r2SCAN+rVV10 run on P63mc GaN(0001)A on P-3m1 MgO2H2(0001), fit 2 finished: d_min (film–substrate) = 1.98 Å
DFT-r2SCAN run on Ta3Nb4Mo [P4/mmm] finished: bulk modulus K = 195 GPa
r2SCAN+rVV10 run on C16H11N3O2 [P-1] finished: effective electron mass along a direction 2° from [010] = 6.2 mₑ, electron m* (∥ a) = 19 mₑ
r2SCAN+rVV10 run on InGaN2(100) [wurtzite (11-20)]/CaS(100) finished: interfacial work of separation = 1.95 J/m², d_min (film–substrate) = 2.36 Å, interfacial dipole shift = 0.91 eV